Computed values

r2SCAN+rVV10 predicts that a cubic BAs(110)/tetragonal Ga2AsP(100) [zincblende (110)] stack has an ideal work of separation of 1.22 J m-2, a shortest nearest-neighbor distance across the interface of 2.03 angstrom and an interfacial dipole of 0.21 eV.

r2SCAN predicts that ScMg2Zn3 in P4/mmm has a number of 3d electrons per scandium atom in filled states of 2.3, an occupied Sc 3d band center relative to the Fermi level of -1.54 eV, a number of 3d electrons per zinc atom in filled states of 10 and an occupied Zn 3d band center relative to the Fermi level of -7.54 eV.

r2SCAN predicts that Pd3PtAu in P21/c has a number of 4d electrons per palladium atom in filled states of 9.3, an occupied Pd 4d band center relative to the Fermi level of -2.45 eV, a number of 5d electrons per platinum atom in filled states of 9.0, an occupied Pt 5d band center relative to the Fermi level of -2.91 eV, a number of 5d electrons per gold atom in filled states of 9.7 and an occupied Au 5d band center relative to the Fermi level of -4.09 eV.

TM predicts that Sr4Ir4Ga2SiGe in I4mm has a calculated E_gap of 0.00 eV.